First-principles data

At the r²SCAN level, DyErCu2O2Se2 in P4mm shows a cell volume (Z = 1) of 128.9 Å³ and a volume per atom of 16.11 Å³.
According to HSE06, Co4P4Te3Se in Pc has a cell volume of 388.4 Å³ and a number of formula units Z of 2.